Computed values

Calculations on O2TiV (No. 166) with r²SCAN yield a total spin moment of 1.0 μB/formula unit.
With PBE, we obtain for CdV2O4 (I41/amd) a total spin moment of 0.00 μB/formula unit.
Calculations on Mn2SeTe (No. 21) with HSEsol yield a total spin moment of 0.00 μB/formula unit.
Calculations on Co4LaSi (No. 65) with r²SCAN (remark: other calculations of this phase find no net moment) yield a total spin moment of 4.79 μB/formula unit.
Calculations on Fe2NiSn3 (Cmmm) with HSE06 (remark: other calculations of this phase find no net moment) yield a total spin moment of 5.53 μB/formula unit.
Calculations on CuRu2OI6 (P2/c) with r²SCAN+rVV10 (remark: the magnetic order is undecided) yield a total spin moment of 0.84 μB/formula unit.
With r²SCAN, we obtain for BaLaLiO6W (No. 146) a total spin moment of 0.00 μB/formula unit.
With r²SCAN, we obtain for MnN4PrZn3 (No. 111) (remark: 4f moments left out) a total spin moment of 4.00 μB/formula unit.